Computed values

Al4C2SeS (I-4) by a thermal average over PBEsol's bands (fitted to HSE06's) -> conduction-band conductivity mass m*$_σ$ based on HSE06 band energies 0.319 mₑ
Mg3ZnO4 (Pm-3m) by a thermal average over PBEsol's bands (fitted to HSE06's) -> conduction-band conductivity mass m*$_σ$ based on HSE06 band energies 0.311 mₑ
BiScO$_3$ (R3c) by a thermal average over PBEsol's bands (fitted to HSE06's, with spin-orbit coupling) -> conduction-band conductivity mass m*$_σ$ based on HSE06 band energies 0.849 mₑ